Simulation summary

[r²SCAN+D3(BJ)] trigonal LaGeTe3 (space group P-31m), using the LaSiTe3 cell parameters: ⟨dNN⟩ = 2.692 Å, average distance from the Ge site to its 4 nearest neighbors = 2.553 Å
[sX-LDA] monoclinic AlNF (space group C2/m), using the InNF cell parameters (remark: doubtful: it relaxed to a cell whose proportions differ from the given one's by over 8%): calculated energy gap = 0.73 eV
[r²SCAN+U] monoclinic Rb2PuI4Cl2 (space group C2/m): Pu spin moment magnitude (with SOC) = 3.85 μ_B
[HSE] tetragonal HfScCu (space group P4/nmm), using the HfTiCu cell parameters: magnetic moment = 0.24 μ_B/atom
[LDA] cubic SrCaCd2 (space group Fm-3m) (remark: without LO-TO splitting): highest optical phonon frequency at Γ = 158 cm-1
[r²SCAN] (001) orthorhombic BaAg3Al2 surface (space group Cmcm), terminated by half a plane of Al, with BaAg3 beneath: electron work function = 3.50 eV
[r²SCAN] hexagonal TiIrGa (space group P-62m): shear modulus of elasticity = 92.1 GPa, tensile modulus = 240 GPa, negative ratio of transverse to axial strain = 0.30, crystal density = 11.4 g/cc, bulk modulus under hydrostatic loading = 198 GPa, AU = 0.12
[r²SCAN] cubic La3AlC (space group Pm-3m): lowest Γ-point phonon frequency excluding acoustic modes (imaginary reported as negative) = -257.2 cm-1
[r²SCAN+U] monoclinic manganese metavanadate, evaluated at temperature T = 600 K: 50% thermal conductivity accumulation frequency = 134 cm-1, 90% thermal conductivity accumulation frequency = 688 cm-1
[optB86b-vdW] Au3CuIn (space group P3m1) (remark: doubtful: it includes the strain energy of another functional's geometry): formation enthalpy = 0.02 eV per atom
[r²SCAN+rVV10] hexagonal Tb6FeSb2 (space group P-62m): Tb 5d projected DOS at the Fermi level (states/eV per Tb atom) = 0.87, Fe 3d projected DOS at the Fermi level (states/eV per Fe atom) = 0.51, Sb 5s projected DOS at the Fermi level (states/eV per Sb atom) = 0.012, Sb 5p projected DOS at the Fermi level (states/eV per Sb atom) = 0.13
[r²SCAN+rVV10] orthorhombic In3SbSe3 (space group Pnma): E_form of the lowest-energy stoichiometric antisite pair = 2.21 eV
[GGA-PBEsol] orthorhombic LaZnAl (space group Imm2): lowest Γ-point phonon frequency excluding acoustic modes (imaginary reported as negative) = 69.61 cm-1
[r²SCAN] cubic V6RhAu (space group Pm-3): V 3d electron count per atom (filled states) = 4.0, centroid of the occupied V 3d PDOS (EF = 0) = -1.69 eV, Rh 4d electron count per atom (filled states) = 8.2, centroid of the occupied Rh 4d PDOS (EF = 0) = -3.60 eV, Au 5d electron count per atom (filled states) = 9.4, centroid of the occupied Au 5d PDOS (EF = 0) = -6.24 eV
[r²SCAN] CaGa2SiN4 (space group I-42m): energy above hull (E_hull) = 118 meV per atom, cohesion energy = 4.88 eV per atom, crystal density = 4.68 g/cc
[HSE06 + spin-orbit coupling] orthorhombic perovskite yttrium indium oxide, electrons: S at carrier concentration 1e+18 cm⁻³ and T = 900 K = -512 uV/K, S at carrier concentration 1e+19 cm⁻³ and T = 900 K = -316 uV/K, S at carrier concentration 1e+20 cm⁻³ and T = 900 K = -139 uV/K
[r²SCAN+rVV10] NpSe2Br2 (space group C2/m): energy above hull (E_hull) = 49 meV per atom, cohesion energy = 3.98 eV per atom, crystal density = 6.00 g/cc, formation energy per atom including spin-orbit coupling = -1.310 eV per atom
[r²SCAN] trigonal BiZrTaO6 (space group P-31c): electron Fröhlich parameter αe = 2.57, polaron binding energy for electrons = 173 meV, electron polaron mass = 1.5 m₀, hole polaron coupling constant (Froehlich alpha) = 2.08, hole polaron binding energy = 138 meV, effective mass of the hole polaron = 0.86 m₀
[r²SCAN] orthorhombic VRuRh4 (space group Cmmm): unscreened Drude plasma energy = 5.95 eV, minimum unscreened ħω_p over polarizations = 5.31 eV, lowest plasmon energy = 9.50 eV, plasmonic figure of merit −ε′/ε″ at 633 nm = 0.64, αs (opaque sample) = 22 %, visible transmittance T_vis at a film thickness of 10 nm = 8 %
[r²SCAN] Pd2B (space group Pbcn): crystal density = 9.74 g/cc, cohesion energy = 5.06 eV per atom, total density of states (TDOS) at EF = 0.262 per eV per atom [experiment: Pd2B (anti-CaCl2 type, Pnnm): density 9.93 g/cm³ (calculated from lattice constants, X-ray)]
[r²SCAN] cubic Ca4Sb6O19 (space group I23): energy offset between the first and second valence bands = 0.03 eV
[r²SCAN+rVV10] film of monoclinic Hf2Te(100) on cubic Y2Ti2O7(110) (remark: this method failed a lab check: work of separation): ideal work of separation (W_sep) = 1.39 J m⁻²
[r²SCAN] MgZrO3 (space group R-3): crystal density = 4.70 g/cc, energy relative to the most stable decomposition products = 73 meV per atom, cohesion energy = 6.54 eV per atom
[PET-OMat-S (machine-learned potential)] tetragonal Ti5W2 (space group I4/mmm): Hill-averaged shear modulus GH = 36.44 GPa, Young's modulus E in the Hill approximation = 99.33 GPa, elastic stiffness constant C11 = 200.7 GPa, elastic stiffness constant C12 = 110.8 GPa, elastic stiffness constant C13 = 106.3 GPa, elastic stiffness constant C33 = 113.6 GPa